- As4 Pd3 Sn1 Sr2 in P-4m2: DFT (r2SCAN) plasma frequency 3.30 eV, rms Fermi velocity 5.17 ×10⁵ m/s, resistivity times mean free path 25.2 ×10⁻¹⁶ Ω m², lowest plasma frequency 1.70 eV, highest plasma frequency 3.87 eV, resistivity times mean free path along best axis 19.1 ×10⁻¹⁶ Ω m²
- m-Ni<sub>4</sub>B<sub>3</sub>: DFT (r2SCAN) highest mode slope 6.1 cm-1/GPa, highest mode Gruneisen parameter 1.98, bulk modulus 226 GPa
- rubidium barium phosphate (RbBaPO<sub>4</sub>) in Pnma: DFT (r2SCAN) highest phonon frequency 1080 cm-1, highest longitudinal phonon frequency at gamma 1080 cm-1, mean phonon frequency 382 cm-1, Debye temperature of the mean phonon frequency 732 K, widest phonon gap 343 cm-1, zero point energy 71.0 meV/atom
- Cs2 Hg1 Se2 in Pbam: r2SCAN+rVV10 rms displacement along one axis at 0 K (Cs) 0.052 Å, rms displacement along one axis at 0 K (Hg) 0.046 Å, rms displacement along one axis at 0 K (Se) 0.054 Å